Calculated properties

Within r2SCAN meta-GGA, 3R-CaSi₂ is found to have a resistivity–mean free path product in the basal plane of 50.48 10⁻¹⁶ Ω m² and a ρλ along the c-axis of 48.34 10⁻¹⁶ Ω m².
HfTaN₂ [P3̄m1, #164] was studied in r2SCAN meta-GGA, where its resistivity–mean free path product in the basal plane equals 8.222 10⁻¹⁶ Ω m² and its ρλ along the c-axis equals 18.42 10⁻¹⁶ Ω m².
Within DFT (PBEsol), β-La (+2% biaxial strain in the (001) plane) is found to have a resistivity–mean free path product in the basal plane of 7.138 10⁻¹⁶ Ω m², a ρλ along the c-axis of 7.262 10⁻¹⁶ Ω m² and an average in-plane stress (σxx + σyy)/2 (tensile > 0) of 1.003 GPa.
Within DFT (PBEsol), B11 TiCu (at 3 GPa) is found to have a resistivity–mean free path product in the basal plane of 9.285 10⁻¹⁶ Ω m² and a ρλ along the c-axis of 13.62 10⁻¹⁶ Ω m².